Formula & System & Functional & E$_{m}$ for Mg vacancy migration (ML potential) [eV] \\
\hline
triclinic B$_{2}$Mg$_{2}$O$_{5}$ & ion: Mg, by: vacancy & the learned potential PET-MAD (on structures that it relaxed and DFT didn't) & 1.07 \\